DFT results

Q: What does r2SCAN give for CaAg2ZnIn intermetallic (Imm2)?
A: The elastic stiffness C11 is 51.5 GPa, the elastic stiffness C12 is 50.5 GPa, the elastic stiffness C13 is 56.6 GPa, the elastic stiffness C22 is 87.4 GPa, the elastic stiffness C23 is 56.5 GPa and the elastic stiffness C33 is 95.7 GPa.

Task: estimate the r2SCAN result for Ca2NiCu2 intermetallic (Immm).
Answer: elastic stiffness C11 118 GPa, elastic stiffness C12 60.6 GPa, elastic stiffness C13 35.8 GPa, elastic stiffness C22 101 GPa, elastic stiffness C23 34.9 GPa and elastic stiffness C33 85.0 GPa